Calculated properties

At the r2SCAN + SOC level, orthorhombic Mn2Ni3Pt3 in Pmmm shows a spin magnetization of 1.19 T.

According to r2SCAN+U and HSE06, FeAl2O4 in I41/amd has a highest polar LO phonon frequency of 823 cm⁻¹.

At the HSE06 level, Sn substituting for Ge in Ca2GeS4 in Ama2 (1 in 4) shows a calculated largest eigenvalue gap in the neighborhood of the Fermi level of 3.733 eV and a calculated gap between the highest occupied and lowest unoccupied levels of 3.733 eV.

At the r2SCAN+rVV10 level, the 121Sb Mössbauer resonance in orthorhombic Cs2BiSb2 in Fmmm shows a Sb isomer shift relative to InSb of -1.03 mm/s, an antimony nuclear quadrupole coupling e²Qq of 12.41 mm/s, a principal component of the electric field gradient at the antimony site of -28.3 ×10²¹ V/m² and a quadrupole asymmetry parameter for antimony of 0.49.